Simulation summary

Task: estimate the r²SCAN result for ScHfZnAl (#99).
Answer: volume dependence of the magnetic moment, ∂ln m/∂ln V 4.05 and bulk modulus −V(∂P/∂V) 99.9 GPa

Q: What does r2SCAN+U give for Sr2NiPtO6 (#12)?
A: The volume dependence of the magnetic moment, ∂ln m/∂ln V is 0.01.